6H-perovskite Ru2MgBa3O9 by r2SCAN meta-GGA (remark: With all its spins parallel, the crystal lies 276 meV per spin above this order in r2SCAN, which is far more than in the model. So its spins don't follow the model, and none of these values can be relied on) → minimum magnon velocity v_min 8.3 km/s